Simulation summary

We ran r2SCAN and r2SCAN+rVV10 on AgIn4GaSe8 in P-42m (remark: signs depend on the cell's orientation) and found that its linear electro-optic coefficient r41 is 5.08 pm/V and its linear electro-optic coefficient r63 is 4.23 pm/V.
When BaCoTe2O8 in C2/m is calculated with r2SCAN+U, the electron DOS mass m_de is 0.53 m₀, the conduction band effective density of states N_c at 300 K is 9.8e+18 per cm³, the CB1–CB2 separation within the CBM spin channel is 1.19 eV, the hole effective mass m_p* is 31 m₀, the hole DOS effective mass is 19 m₀ and the effective density of states for holes at T = 300 K is 2.1e+21 per cm³.